Calculated properties

rhombohedral F₁₂MgV₂ in R-3 was studied in r2SCAN+U+rVV10, where its unit-cell volume (hexagonal axes, Z = 12) equals 2156 Å³ and its volume per atom equals 11.98 Å³. orthorhombic AsBa₂BiCd in Cmc2₁ was studied in DFT-r2SCAN, where its unit-cell volume (Z = 4) equals 728.1 Å³. Within revTPSS, orthorhombic Ge₄Hf₅ in Pnma is found to have a unit-cell volume (36 atoms) of 654.1 Å³. cubic CaLi₃N₄O₁₂Y₁₂ in Im-3m was studied in DFT-r2SCAN, where its unit-cell volume (64 atoms) equals 857.6 Å³. Within SevenNet-l3i5 (machine-learned potential), orthorhombic GaH₅Sn in Immm is found to have a unit-cell volume of 162.7 Å³, a number of atoms in the cell of 14 and a volume per atom of 11.62 Å³. Within SevenNet-l3i5 (machine-learned potential), tetragonal AgSb₂Y in P4/nmm is found to have a unit-cell volume of 198.4 Å³ and a number of atoms in the cell of 8. Within r2SCAN+D4, rhombohedral BiI₇Te₇Y₆ in R32 is found to have a unit-cell volume (hexagonal axes) of 5140 Å³ and a number of formula units Z of 6. Within DFT-PBEsol, tetragonal Bi₂NbSi₂Zr in P4mm is found to have a unit-cell volume (6 atoms) of 120.1 Å³.